IrAl2 (I4/mmm) was studied in r2SCAN+rVV10, where its unit-cell volume (6 atoms) equals 84.53 Å³ and its volume per atom equals 14.09 Å³.
Sc5S6 (C2/m) was studied in DFT (r2SCAN), where its unit-cell volume equals 420.6 Å³ and its number of atoms in the cell equals 22.
BaHfTi3N5 (Cmcm) was studied in DFT (r2SCAN), where its unit-cell volume equals 522.8 Å³, its number of formula units Z equals 4 and its volume per atom equals 13.07 Å³.
NpCoGa5 (P4/mmm) was studied in DFT (r2SCAN), where its unit-cell volume (7 atoms) equals 120.0 Å³ and its volume per atom equals 17.15 Å³.
Within r2SCAN+rVV10, Ta3SBr6Cl (P3m1) is found to have a unit-cell volume of 270.9 Å³ and a number of atoms in the cell of 11.
RbAg5 (P6/mmm) was studied in DFT (r2SCAN), where its unit-cell volume equals 135.0 Å³ and its number of atoms in the cell equals 6.
Within DFT (r2SCAN), Al2N3H3 (Cmc2_1) is found to have a unit-cell volume (32 atoms) of 282.6 Å³.
Within DFT (r2SCAN), AlWN3 (P2_1/m) is found to have a unit-cell volume (Z = 2) of 130.2 Å³.
Within DFT (r2SCAN), SrZnGeH2 (P3m1) is found to have a unit-cell volume of 76.70 Å³, a number of formula units Z of 1 and a volume per atom of 15.34 Å³.
Sc2Si (Pnma) was studied in DFT (r2SCAN), where its unit-cell volume (Z = 4) equals 235.4 Å³.
Within AM05, BiRuFe2O6 (R3) is found to have a unit-cell volume (hexagonal axes, 30 atoms) of 341.7 Å³.
Within DFT (r2SCAN), Y2CuAl3 (Cm) is found to have a unit-cell volume of 243.3 Å³ and a number of atoms in the cell of 12.
LuCo4B4 (P4_2/nmc) was studied in DFT (PBE), where its unit-cell volume (Z = 2) equals 171.2 Å³ and its volume per atom equals 9.510 Å³.
Within r2SCAN+rVV10, TlF (P-43m) is found to have a unit-cell volume (8 atoms) of 166.6 Å³.
Within SevenNet-0 (machine-learned potential), CdHg2Te3 (Imm2) is found to have a unit-cell volume of 441.6 Å³ and a number of atoms in the cell of 12.
half-Heusler LuPtBi (F-43m) was studied in revPBE, where its unit-cell volume (12 atoms) equals 303.6 Å³.
Within DFT (PBEsol), SnSe2 (I-42d) is found to have a unit-cell volume of 361.7 Å³ and a number of formula units Z of 4.
Within DFT (r2SCAN), MgZn4SSe4 (R3m) is found to have a unit-cell volume (hexagonal axes, 30 atoms) of 682.3 Å³.
Within r2SCAN+rVV10, YAgTe2 (Cm) is found to have a unit-cell volume (Z = 4) of 490.4 Å³.
Within revTPSS, Ta2BP (P6_3/mmc) is found to have a unit-cell volume (Z = 2) of 110.4 Å³ and a volume per atom of 13.80 Å³.
Within DFT (PBEsol), NaGe2H3O5 (P1) is found to have a unit-cell volume (11 atoms) of 148.7 Å³.
Within SevenNet-0 (machine-learned potential), Na4LiF5 (R-3m) is found to have a unit-cell volume (hexagonal axes, 30 atoms) of 359.9 Å³ and a volume per atom of 12.00 Å³.
CsRbHCl (R3m) was studied in WC, where its unit-cell volume (hexagonal axes) equals 399.7 Å³, its number of formula units Z equals 3 and its volume per atom equals 33.31 Å³.
Sr2Pd4ZnIn3 (P-4m2) was studied in DFT (r2SCAN), where its unit-cell volume equals 227.1 Å³ and its number of formula units Z equals 1.
Within DFT (r2SCAN), MgHg4Te5 (I-4) is found to have a unit-cell volume of 701.0 Å³ and a number of formula units Z of 2.
Within DFT (PBEsol), Li2RhSn (F-43m) is found to have a unit-cell volume (16 atoms) of 238.7 Å³.
Within DFT (r2SCAN), LaYSc2Au4Ga4 (C2/m) is found to have a unit-cell volume (Z = 2) of 487.9 Å³.
Within PET-OMat-S (machine-learned potential), CoCuAl2 (Pmc2_1) is found to have a unit-cell volume of 101.7 Å³ and a number of formula units Z of 2.
Within hybrid DFT (HSE06), AgBi(SeO4)2 (I-4) is found to have a unit-cell volume of 311.3 Å³ and a number of atoms in the cell of 24.
Na4BeP2 (R-3m) was studied in r2SCAN+rVV10, where its unit-cell volume (hexagonal axes) equals 483.6 Å³ and its number of formula units Z equals 3.
Within HSEsol, Ge3Sn6C (R3m) is found to have a unit-cell volume (hexagonal axes) of 797.5 Å³, a number of formula units Z of 3 and a volume per atom of 26.58 Å³.
CsPS3 (Immm) was studied in MACE-MPA-0+D3(BJ) (machine-learned potential), where its unit-cell volume (20 atoms) equals 589.0 Å³ and its volume per atom equals 29.45 Å³.